Calculated properties

Task: estimate the HSE result for Ba<sub>i</sub> in triclinic BaPF<sub>7</sub> (P-1, #2) (remark: further charges may be stable).
Answer: (2+/0) defect level above the top of the valence band 4.47 eV and (2+/0) defect level below the bottom of the conduction band 4.22 eV

Q: What does HSE give for a nearest-neighbor P<sub>Si</sub>–O<sub>i</sub> pair in 4H-SiC (P6<sub>3</sub>mc, #186) (remark: at or just beyond a band edge in HSE06)?
A: The (2+/+) defect level above the top of the valence band is -0.02 eV and the (2+/+) defect level below the bottom of the conduction band is 3.16 eV.

Q: What does HSE give for Mn<sub>Sr</sub> in delta′-SrSiO<sub>3</sub> (4e Wyckoff site, (x, y, z) = (0.26, 0.59, 0.34)) (remark: further charges may be stable)?
A: The (+/0) defect level above the top of the valence band is 1.38 eV, the (+/0) defect level below the bottom of the conduction band is 5.13 eV, the (0/2−) defect level above the top of the valence band is 5.63 eV and the (0/2−) defect level below the bottom of the conduction band is 0.88 eV.

Q: What does HSE give for F<sub>O</sub> in monoclinic WV<sub>2</sub>O<sub>8</sub> (Cm, #8) (Wyck. 2a, frac. coords. 0.0 0 0.62) (remark: further charges may be stable)?
A: The (+/0) defect level above the top of the valence band is 2.02 eV and the (+/0) defect level below the bottom of the conduction band is 0.65 eV.

Task: estimate the r2SCAN with HSE06 band edges result for Zn<sub>Ga</sub> in orthorhombic GaKH<sub>4</sub> (Pnma, #62) (remark: further charges may be stable).
Answer: (+/−) defect level above the top of the valence band 3.36 eV and (+/−) defect level below the bottom of the conduction band 2.88 eV

Q: What does DD-RSH-CAM give for Sr<sub>i</sub> in cubic Sr<sub>2</sub>NF (Fd-3m, #227) (remark: further charges may be stable)?
A: The (2+/+) defect level above the top of the valence band is 2.30 eV and the (2+/+) defect level below the bottom of the conduction band is 1.00 eV.

Task: estimate the r2SCAN with HSE06 band edges result for F<sub>O</sub> in double perovskite PtMgLa<sub>2</sub>O<sub>6</sub> (4e Wyckoff site, (x, y, z) = (0.34, 0.21, 0.04)).
Answer: (+/0) defect level above the top of the valence band 2.09 eV, (+/0) defect level below the bottom of the conduction band 1.81 eV, (0/−) defect level above the top of the valence band 2.65 eV and (0/−) defect level below the bottom of the conduction band 1.25 eV

Task: estimate the HSE result for Mg on Si's site next to S on O's site in alpha-quartz SiO2 (P3221).
Answer: (2+/0) defect level above the top of the valence band 2.61 eV, (2+/0) defect level below the bottom of the conduction band 5.17 eV, (0/−) defect level above the top of the valence band 4.04 eV, (0/−) defect level below the bottom of the conduction band 3.75 eV, (−/2−) defect level above the top of the valence band 4.42 eV and (−/2−) defect level below the bottom of the conduction band 3.36 eV

Task: estimate the r2SCAN with HSE06 band edges result for Hg<sub>Al</sub> in tetragonal AlHg<sub>2</sub>AgS<sub>4</sub> (I-42m, #121).
Answer: (+/0) defect level above the top of the valence band 0.36 eV, (+/0) defect level below the bottom of the conduction band 1.20 eV, (0/−) defect level above the top of the valence band 0.69 eV and (0/−) defect level below the bottom of the conduction band 0.88 eV

Q: What does r2SCAN+rVV10 with HSE06 band edges give for Tm<sub>Cd</sub> in tetragonal Cd<sub>2</sub>GeSiAs<sub>4</sub> (I-4, #82) (on the 2c site with fractional coordinates (0, 0.5, 0.25)) (remark: 4f levels left out)?
A: The (+/0) defect level above the top of the valence band is 1.00 eV and the (+/0) defect level below the bottom of the conduction band is 0.01 eV.

Task: estimate the r2SCAN+rVV10 with HSE06 band edges result for F<sub>Se</sub> in tetragonal CdCuAgGeSe<sub>4</sub> (I-4, #82).
Answer: (+/−) defect level above the top of the valence band 0.67 eV and (+/−) defect level below the bottom of the conduction band 0.15 eV

Q: What does HSE give for V<sub>Ga</sub> in tetragonal GaInCu<sub>2</sub>S<sub>4</sub> (I-4, #82)?
A: The (0/−) defect level above the top of the valence band is 0.48 eV, the (0/−) defect level below the bottom of the conduction band is 1.19 eV, the (−/2−) defect level above the top of the valence band is 0.76 eV, the (−/2−) defect level below the bottom of the conduction band is 0.91 eV, the (2−/3−) defect level above the top of the valence band is 1.27 eV and the (2−/3−) defect level below the bottom of the conduction band is 0.40 eV.

Task: estimate the DD-RSH-CAM result for Fe<sub>La</sub> in orthorhombic AgLaSrSe<sub>2</sub>S (Cmcm, #63) (remark: further charges may be stable).
Answer: (3+/0) defect level above the top of the valence band 0.13 eV, (3+/0) defect level below the bottom of the conduction band 2.42 eV, (0/−) defect level above the top of the valence band 0.93 eV and (0/−) defect level below the bottom of the conduction band 1.63 eV

Task: estimate the r2SCAN+rVV10 with HSE06 band edges result for H<sub>i</sub> in tetragonal AlGaAg<sub>2</sub>Se<sub>4</sub> (I-4, #82).
Answer: (+/−) defect level above the top of the valence band 1.29 eV and (+/−) defect level below the bottom of the conduction band 0.59 eV

Q: What does PBE0 give for Al on Hf's site in HfO2 (Pca21)?
A: The (0/−) defect level above the top of the valence band is 1.40 eV.

Task: estimate the DD-RSH-CAM result for La<sub>i</sub> in orthorhombic AlLa<sub>3</sub>O<sub>6</sub> (Cmc2<sub>1</sub>, #36).
Answer: (3+/2+) defect level above the top of the valence band 5.23 eV, (3+/2+) defect level below the bottom of the conduction band 1.93 eV, (2+/+) defect level above the top of the valence band 5.70 eV, (2+/+) defect level below the bottom of the conduction band 1.45 eV, (+/0) defect level above the top of the valence band 5.94 eV and (+/0) defect level below the bottom of the conduction band 1.22 eV